Simulation summary

r2SCAN gives monoclinic CuPO₃ (space group C2/m) an E_form of -1.6 eV per atom.

r2SCAN gives cubic Ba₂EuPtO₆ (space group Fm3̄m) an E_form of -2.3 eV per atom.